Computed values

Pd3 S8 V2 [#164] by HSE06 hybrid DFT -> theoretical monolayer bandgap Eg 2.74 eV
B2 F2 O3 Sn1 [#157], H interstitial (H_i), in the growth limit that most favours this defect by r2SCAN+rVV10 with HSE06 band edges (remark: further charges may be stable) -> formation energy at the VBM for charge state +1 -0.66 eV, formation energy at the VBM for charge state 0 3.33 eV, formation energy at the VBM for charge state -1 5.97 eV
Fe13 Sn3 [#221] by r2SCAN meta-GGA -> volume per atom 13 Å³/atom
Ag1 Br4 Cu2 Rb1 [#23] by r2SCAN+rVV10 -> electron effective mass for density of states calculations 0.47 m₀, electron effective density of states (Nc) at 300 K 8.1e+18 per cm³, energy difference between the first and second conduction bands 1.31 eV, effective mass of a hole (m*h) 1.5 m₀, density-of-states mass md* for holes 1.4 m₀, effective density of states in the valence band at 300 K 4.3e+19 per cm³
Au4 Cd3 Nb1 [#123] by PET-MAD-S 1.6 (machine-learned potential) -> elastic modulus C44 30.84 GPa, ν (Hill average) 0.409, longitudinal sound speed in the polycrystalline material 3.177 km/s, polycrystalline transverse sound velocity 1.244 km/s, Debye temperature (elastic) 159.0 K
Ba2SrIn3 [Cmmm] by r2SCAN meta-GGA -> modulus of elasticity in shear 14.9 GPa, E-modulus 37.7 GPa, Poisson ratio 0.26, mass per unit volume 5.29 g cm⁻³, K 26.6 GPa
Cl1 Cs3 O1 [#62], electrons by r2SCAN+SOC -> Seebeck coefficient (1e+18 cm⁻³ doping, 900 K) -532 uV/K, Seebeck coefficient (1e+19 cm⁻³ doping, 900 K) -336 uV/K, Seebeck coefficient (1e+20 cm⁻³ doping, 900 K) -165 uV/K, Seebeck coefficient (1e+21 cm⁻³ doping, 900 K) -74 uV/K
Hg3CdS4 [I-42m], Cd vacancy, in the growth that favours it most by r2SCAN+rVV10 with HSE06 band edges (remark: further charges may be stable) -> formation energy (EF = Eg/2) 1.19 eV
Au2 S3 Te1 [#9] by mBEEF (remark: doubtful) -> orientationally averaged effective hole mass (harmonic average) 0.814 m₀
Ga1 La2 Mg1 [#123] by r2SCAN meta-GGA -> modulus of elasticity in shear 20.6 GPa, E-modulus 53.0 GPa, Poisson ratio 0.29, mass per unit volume 5.30 g cm⁻³, K 41.0 GPa
amorphous Al63Sr37 oxide by r2SCAN meta-GGA (remark: a learned potential made the glass) -> static relative permittivity 10.470
chalcopyrite MgSiAs2 [I-42d] by r2SCAN with the gap of HSE06, with independent particles -> film extinction coefficient at 193 nm 2.46, optical constant n of the film at a wavelength of 193 nm 1.74
Al3 Ga1 Nb4 Ta2 [#38], spin-orbit: if heavy by the Boltzmann equation for a metal (r2SCAN, scaled by Ziman's formula, with PBEsol's spin-orbit correction) -> phonon-limited resistivity at 77 K from the Ziman formula (r2SCAN, including any spin-orbit correction) 2.68 uOhm cm
Au3 Ba2 Pd1 Zn4 [#115] by r2SCAN meta-GGA -> reflection dip wavelength λ_dip 580 nm, reflectivity at the dip 59 %
ZrVSi/c-BN (001) stack by r2SCAN meta-GGA -> interface energy 3.21 J m⁻²
Li2CuSn [F-43m] by r2SCAN meta-GGA -> first-neighbor distance r(Li–Cu) 2.71 Å, Li–Li nearest-neighbor distance 2.71 Å, first-neighbor distance r(Li–Sn) 2.71 Å